We ran DFT (r2SCAN) on NaO (sodium peroxide) (P-62m) and found that its volume of the conventional unit cell (12 atoms) is 145.6 Å³ and its volume per atom is 12.13 Å³. When LaIr$_2$GeSi (I4mm) is calculated with DFT-PBEsol, the volume of the conventional unit cell is 177.5 Å³, the number of atoms in the cell is 10 and the volume per atom is 17.75 Å³. When KCa$_4$AsO$_3$ (P-6m2) is calculated with DFT-PBE, the volume of the conventional unit cell is 220.9 Å³ and the number of atoms in the cell is 9. When La4Sc4PS10Cl (P1) is calculated with DFT (r2SCAN), the volume of the conventional unit cell (Z = 1) is 462.6 Å³. When Na$_4$Mg$_2$SeS$_3$ (Amm2) is calculated with DFT-PBEsol, the volume of the conventional unit cell is 507.3 Å³ and the number of formula units Z is 2. We ran DFT-PBEsol on Cu3Sn (Immm) and found that its volume of the conventional unit cell is 110.4 Å³ and its number of formula units Z is 2. We ran r2SCAN+U on GdFeO3-type lanthanum titanium trioxide and found that its volume of the conventional unit cell (Z = 4) is 252.2 Å³. We ran DFT-PBEsol on Hf$_5$Si$_3$ (I4/mcm) and found that its volume of the conventional unit cell is 571.8 Å³ and its number of atoms in the cell is 32. When PdSnS$_4$ (P-1) is calculated with DFT (LDA), the volume of the conventional unit cell (6 atoms) is 114.8 Å³. We ran hybrid DFT (HSE06) on MnNi$_7$ (Fm-3m) and found that its volume of the conventional unit cell (32 atoms) is 362.1 Å³. When cubic lead hafnate is calculated with PET-OMat-S (machine-learned potential), the volume of the conventional unit cell (Z = 1) is 71.62 Å³. We ran HSE03+SOC on InGa$_3$Al$_3$Sb$_7$ (R3m) and found that its volume of the conventional unit cell (hexagonal axes, 42 atoms) is 1264 Å³.